[HSE06] Ba4Sc3O10 in I4/mmm: largest sphere-integrated O moment magnitude = 0.36 Bohr magnetons